Calculated properties

compound  symmetry  theory  result
GaAlTeO$_6$  #102  r2SCAN + spin-orbit coupling  SOC-induced valence-band spin splitting 0.00 meV; conduction-band spin splitting 0.00 meV
LaHfTa3O11  C2  r2SCAN + spin-orbit coupling  SOC-induced valence-band spin splitting 0.00 meV; valence-band spin-splitting constant 0.12 eV Å; conduction-band spin splitting 48 meV
C$_{18}$H$_{20}$N$_2$O$_4$S$_2$  #2  r2SCAN + spin-orbit coupling  SOC-induced valence-band spin splitting 0.00 meV; valence-band spin-splitting constant 0.00 eV Å; conduction-band spin splitting 0.00 meV; k-linear conduction-band spin-splitting coefficient 0.00 eV Å
Hf$_2$Ni$_2$AlSb  #122  r2SCAN + spin-orbit coupling  SOC-induced valence-band spin splitting 0.00 meV; conduction-band spin splitting 0.00 meV; k-linear conduction-band spin-splitting coefficient 0.07 eV Å
Ac$_6$TeO$_{12}$  #148  r2SCAN + spin-orbit coupling  SOC-induced valence-band spin splitting 0.00 meV; valence-band spin-splitting constant 0.00 eV Å; conduction-band spin splitting 0.00 meV; k-linear conduction-band spin-splitting coefficient 0.00 eV Å
RbAg(SeO$_4$)$_2$  #12  r2SCAN + spin-orbit coupling  SOC-induced valence-band spin splitting 0.00 meV; valence-band spin-splitting constant 0.00 eV Å; conduction-band spin splitting 0.00 meV; k-linear conduction-band spin-splitting coefficient 0.00 eV Å
Zn2NCl  I-42d  r2SCAN + spin-orbit coupling  SOC-induced valence-band spin splitting 0.00 meV; conduction-band spin splitting 0.00 meV
Ag$_6$Mo$_2$O$_7$ClF$_3$  #156  r2SCAN + spin-orbit coupling  SOC-induced valence-band spin splitting 22 meV; conduction-band spin splitting 0.00 meV
KIBr  #139  r2SCAN + spin-orbit coupling  SOC-induced valence-band spin splitting 0.00 meV; valence-band spin-splitting constant 0.00 eV Å; conduction-band spin splitting 0.00 meV; k-linear conduction-band spin-splitting coefficient 0.00 eV Å
LaYCu$_2$O$_2$Te$_2$  #99  r2SCAN + spin-orbit coupling  SOC-induced valence-band spin splitting 0.00 meV; conduction-band spin splitting 15 meV; k-linear conduction-band spin-splitting coefficient 0.10 eV Å
elpasolite cesium sodium scandium chloride  -  r2SCAN + spin-orbit coupling  SOC-induced valence-band spin splitting 0.00 meV; valence-band spin-splitting constant 0.00 eV Å; conduction-band spin splitting 0.00 meV; k-linear conduction-band spin-splitting coefficient 0.00 eV Å
K4V2O5Se2  C2/m  r2SCAN + spin-orbit coupling  SOC-induced valence-band spin splitting 0.00 meV; valence-band spin-splitting constant 0.00 eV Å; conduction-band spin splitting 0.00 meV; k-linear conduction-band spin-splitting coefficient 0.00 eV Å
C$_{10}$H$_8$Br$_2$CdCl$_2$N$_2$  #14  r2SCAN + spin-orbit coupling  SOC-induced valence-band spin splitting 0.00 meV; valence-band spin-splitting constant 0.00 eV Å; conduction-band spin splitting 0.00 meV; k-linear conduction-band spin-splitting coefficient 0.00 eV Å
okayamalite (Ca$_2$SiB$_2$O$_7$)  -  r2SCAN + spin-orbit coupling  SOC-induced valence-band spin splitting 3 meV; conduction-band spin splitting 0.00 meV
La2ZnTiO6  P21/c  r2SCAN + spin-orbit coupling  SOC-induced valence-band spin splitting 0.00 meV; valence-band spin-splitting constant 0.00 eV Å; conduction-band spin splitting 0.00 meV; k-linear conduction-band spin-splitting coefficient 0.00 eV Å
Ba4BiBr2P  P2/m  r2SCAN + spin-orbit coupling  SOC-induced valence-band spin splitting 0.00 meV; valence-band spin-splitting constant 0.00 eV Å; conduction-band spin splitting 0.00 meV; k-linear conduction-band spin-splitting coefficient 0.00 eV Å
Na$_6$Sn$_2$S$_7$  #15  r2SCAN + spin-orbit coupling  SOC-induced valence-band spin splitting 0.00 meV; valence-band spin-splitting constant 0.00 eV Å; conduction-band spin splitting 0.00 meV; k-linear conduction-band spin-splitting coefficient 0.00 eV Å
K2Ru(NO)(NO2)2Cl3  P21/m  r2SCAN + spin-orbit coupling  SOC-induced valence-band spin splitting 0.00 meV; valence-band spin-splitting constant 0.00 eV Å; conduction-band spin splitting 0.00 meV; k-linear conduction-band spin-splitting coefficient 0.00 eV Å
Li$_3$Tl$_3$CdCl$_8$  #166  r2SCAN + spin-orbit coupling  SOC-induced valence-band spin splitting 0.00 meV; valence-band spin-splitting constant 0.00 eV Å; conduction-band spin splitting 0.00 meV; k-linear conduction-band spin-splitting coefficient 0.00 eV Å
C$_6$H$_{12}$N$_4$O$_6$  #14  r2SCAN + spin-orbit coupling  SOC-induced valence-band spin splitting 0.00 meV; valence-band spin-splitting constant 0.00 eV Å; conduction-band spin splitting 0.00 meV; k-linear conduction-band spin-splitting coefficient 0.00 eV Å
K$_2$Mg(SeO$_3$)$_2$  #166  r2SCAN + spin-orbit coupling  SOC-induced valence-band spin splitting 0.00 meV; valence-band spin-splitting constant 0.00 eV Å; conduction-band spin splitting 0.00 meV; k-linear conduction-band spin-splitting coefficient 0.00 eV Å
Zn2Ti3O8  C2/m  r2SCAN + spin-orbit coupling  SOC-induced valence-band spin splitting 0.00 meV; valence-band spin-splitting constant 0.00 eV Å; conduction-band spin splitting 0.00 meV; k-linear conduction-band spin-splitting coefficient 0.00 eV Å
InSnF$_3$  #36  r2SCAN + spin-orbit coupling  SOC-induced valence-band spin splitting 12 meV; conduction-band spin splitting 0.00 meV
K$_2$Sc$_2$SnSe$_6$  #12  r2SCAN + spin-orbit coupling  SOC-induced valence-band spin splitting 0.00 meV; valence-band spin-splitting constant 0.00 eV Å; conduction-band spin splitting 0.00 meV; k-linear conduction-band spin-splitting coefficient 0.00 eV Å